{"compound": "Ag5Au4Al", "space_group": "P4/m", "method": "DFT (r2SCAN)", "total magnetic moment per atom [μ_B/atom]": 0.0}
{"compound": "Tl2Sr3I8", "space_group": "C2/m", "method": "r2SCAN+rVV10", "average vibrational frequency of the thallium atoms [cm^-1]": 39, "average vibrational frequency of the strontium atoms [cm^-1]": 106, "average vibrational frequency of the iodine atoms [cm^-1]": 62}
{"compound": "Br12 V2 W1", "space_group": "C2/m", "method": "r2SCAN+U+rVV10 shifted to the HSE06 gap", "computed energy difference ΔE (absorption onset minus band gap) [eV]": 0.23, "direct absorption onset at α = 10 μm⁻¹ [eV]": 2.18, "α at 589 nm (direct transitions only) [per μm]": 4.7, "maximum theoretical PV efficiency for a 0.5-micrometer-thick absorber (direct absorption only) [%]": 23.1}
{"compound": "K2 O6 Ta1 Zr1", "space_group": "Fm3̄m", "method": "DFT-PBEsol", "frequency of the lowest Γ-point optical mode (negative values denote imaginary frequencies) [cm^-1]": 141.1}
{"compound": "Ca2 Mg1 Pd5 Zn2", "space_group": "P4/mbm", "method": "DFT (r2SCAN)", "calcium electric field gradient (V_zz) [×10²¹ V/m²]": -1.23, "η_Q(Ca)": 0.80, "magnitude of C_Q(Ca) [MHz]": 1.21, "Ca NQR frequency ν_NQR (highest line) [MHz]": 0.242, "magnesium electric field gradient (V_zz) [×10²¹ V/m²]": -0.72, "η_Q(Mg)": 0.00}
{"compound": "β-Ga1.75Al0.25O3/β-Ga1.25Al0.75O3 interface on β-Ga1.75Al0.25O3(2̄01)", "method": "a dielectric-dependent hybrid+SOC", "conduction-band offset (β-Ga1.25Al0.75O3 minus β-Ga1.75Al0.25O3) [eV]": 0.407, "computed E_g(β-Ga1.75Al0.25O3) [eV]": 5.31, "computed E_g(β-Ga1.25Al0.75O3) [eV]": 5.82}
{"compound": "crystalline V3WN4 on amorphous HfSiO4 with 2 O/nm² between them", "method": "r2SCAN with HSE06 band edges", "remark": "a learned potential made the glass; doubtful", "E_F − E_v at the interface [eV]": 3.975}
{"compound": "SrSn2Cl6·5H2O", "space_group": "C2/c", "method": "r2SCAN+rVV10", "root mean square displacement (RMSD) of O along the crystallographic a axis at 298 K [Å]": 0.150, "rms displacement u_rms of O along [010] at T = 298 K [Å]": 0.150, "298 K rms displacement ⟨u_c²⟩^(1/2) of oxygen atoms [Å]": 0.165, "root mean square displacement (RMSD) of H along the crystallographic a axis at 298 K [Å]": 0.213, "rms displacement u_rms of H along [010] at T = 298 K [Å]": 0.224, "298 K rms displacement ⟨u_c²⟩^(1/2) of hydrogen atoms [Å]": 0.234}